Task: estimate the DFT (LDA) result for InGa5NPBi4 (Pmm2, no. 25).
Answer: cell volume V (12 atoms) 303.8 Å³

Task: estimate the DFT (LDA) result for tetragonal PbTiO3 (P4mm).
Answer: volume of the unit cell 60.62 Å³, number of atoms in the cell 5 and volume per atom 12.12 Å³

Task: estimate the TM result for AlB2-type WB2 (P6/mmm).
Answer: unit cell volume (3 atoms) 26.13 Å³

Q: What does optB86b-vdW give for ZrNiSi (P-62m, no. 189)?
A: The cell volume is 134.2 Å³ and the number of formula units Z is 3.

Q: What does DFT (r2SCAN) give for Ge2TeSe (R-3m, no. 166)?
A: The unit-cell volume (hexagonal axes) is 292.6 Å³ and the number of formula units Z is 3.

Task: estimate the r²SCAN+D3(BJ) result for AcHFI (R3m, no. 160).
Answer: cell volume (hexagonal axes, 12 atoms) 278.6 Å³

Q: What does DFT (r2SCAN) give for In3Sb2As (I4/mmm, no. 139)?
A: The unit cell volume (Z = 2) is 318.9 Å³.

Q: What does DFT (r2SCAN) give for Cd2SeTe (P-4m2, no. 115)?
A: The unit cell volume is 127.9 Å³ and the number of formula units Z is 1.

Task: estimate the r²SCAN+U result for Co2O(PO4) (P-1, no. 2).
Answer: conventional cell volume (16 atoms) 166.7 Å³

Q: What does DFT-PBEsol give for Ga3PAs2 (Imm2)?
A: The conventional cell volume is 261.1 Å³ and the number of atoms in the cell is 12.

Task: estimate the DFT (r2SCAN) result for L10 CuNi (P4/mmm, no. 123).
Answer: volume of the conventional unit cell 21.85 Å³ and number of atoms in the cell 2

Q: What does r²SCAN+D3 give for Cs2HgCl4 (Pnma)?
A: The volume of the unit cell is 986.2 Å³ and the number of formula units Z is 4.

Q: What does DFT (r2SCAN) give for Pa2SnO6 (Cmcm, no. 63)?
A: The cell volume V is 555.5 Å³ and the number of formula units Z is 4.

Q: What does PBE+D3(BJ) give for WMoSSe3 (P3m1, no. 156)?
A: The cell volume V (12 atoms) is 230.0 Å³ and the volume per atom is 19.17 Å³.

Q: What does DFT (r2SCAN) give for AgTiBS4 (Cmcm, no. 63)?
A: The unit-cell volume (28 atoms) is 485.2 Å³ and the volume per atom is 17.33 Å³.

Q: What does DFT-PBE give for TiCoNiAl (P4mm, no. 99)?
A: The unit cell volume is 51.07 Å³, the number of atoms in the cell is 4 and the volume per atom is 12.77 Å³.

Q: What does r²SCAN+rVV10 give for LaInSb2 (P4/mmm, no. 123)?
A: The unit cell volume is 110.4 Å³ and the number of atoms in the cell is 4.

Task: estimate the PBEsol+D3(BJ) result for Na3AuO (Pm-3m, no. 221).
Answer: volume of the conventional unit cell (Z = 1) 88.65 Å³ and volume per atom 17.73 Å³

Q: What does DFT-PBEsol give for BaMg2H6 (P4/mmm, no. 123)?
A: The unit cell volume (Z = 1) is 121.9 Å³.

Q: What does r²SCAN+rVV10 give for P2BrCl7 (P21, no. 4)?
A: The volume of the unit cell is 557.6 Å³ and the number of formula units Z is 2.

Task: estimate the SevenNet-0 (machine-learned potential) result for Ag2Mg2CO (R3m, no. 160).
Answer: unit cell volume (hexagonal axes, Z = 3) 284.2 Å³

Q: What does DFT (r2SCAN) give for Ce2Ru2Al (Cmce, no. 64)?
A: The unit cell volume (20 atoms) is 409.6 Å³.

Task: estimate the DFT-PBE result for BiAlPAs (P3m1, no. 156).
Answer: unit cell volume (Z = 1) 113.6 Å³ and volume per atom 28.41 Å³

Task: estimate the DFT (r2SCAN) result for Li2B4O7 (I41cd).
Answer: conventional cell volume 935.0 Å³ and number of formula units Z 8

Task: estimate the SevenNet-l3i5+D3(BJ) (machine-learned potential) result for Mg2LaTaO6 (R-3, no. 148).
Answer: volume of the conventional unit cell (hexagonal axes) 386.5 Å³ and number of formula units Z 3

Task: estimate the MACE-MPA-0 (machine-learned potential) result for CoNiAl (I4mm).
Answer: unit-cell volume (Z = 2) 69.33 Å³ and volume per atom 11.56 Å³

Q: What does DFT-PBEsol give for CaNi2As2 (I4/mmm)?
A: The cell volume V is 160.8 Å³ and the number of formula units Z is 2.

Q: What does PET-OMat-S (machine-learned potential) give for NbIrAgAl (P42/mmc, no. 131)?
A: The cell volume is 130.1 Å³, the number of atoms in the cell is 8 and the volume per atom is 16.26 Å³.

Q: What does DFT-PBEsol give for CoNiCu2 (R3m, no. 160)?
A: The cell volume (hexagonal axes) is 130.1 Å³, the number of atoms in the cell is 12 and the volume per atom is 10.84 Å³.

Task: estimate the DFT (r2SCAN) result for DyMnGa (P-62m).
Answer: cell volume V (Z = 3) 183.2 Å³

Q: What does DFT (r2SCAN) give for Hf2ZrTiWN5 (Imm2)?
A: The cell volume V (20 atoms) is 219.0 Å³ and the volume per atom is 10.95 Å³.

Task: estimate the DFT-PBE result for MgBr2 (P-3m1, no. 164).
Answer: cell volume 94.92 Å³, number of formula units Z 1 and volume per atom 31.64 Å³